Task: estimate the r2SCAN meta-GGA result for LaCuAu [P-6m2].
Answer: La 5d orbital occupancy per atom 2.2, lanthanum 5d band centre (filled states only, Fermi level at zero) -2.52 eV, La 4f orbital occupancy per atom 0.2, lanthanum 4f band centre (filled states only, Fermi level at zero) -2.19 eV, Cu 3d orbital occupancy per atom 9.7 and copper 3d band centre (filled states only, Fermi level at zero) -2.84 eV

Task: estimate the r2SCAN meta-GGA result for MgZr4Co5 [P4/mmm].
Answer: Zr 4d orbital occupancy per atom 3.2, zirconium 4d band centre (filled states only, Fermi level at zero) -2.44 eV, Co 3d orbital occupancy per atom 7.8 and cobalt 3d band centre (filled states only, Fermi level at zero) -2.31 eV

Q: What does r2SCAN+U give for InCrTeO6 [P-31c] (at 600 K)?
A: The frequency below which phonons contribute 50% of κL is 74 cm-1 and the frequency below which phonons contribute 90% of κL is 186 cm-1.

Q: What does HSE06 hybrid DFT give for the (001) surface of Sc4GaN5 [Immm] (7.8 Å film)?
A: The average distance from each atom to its closest neighbor is 2.143 Å, the geometric slab thickness excluding atomic radii is 6.066 Å and the smallest interatomic separation is 2.115 Å.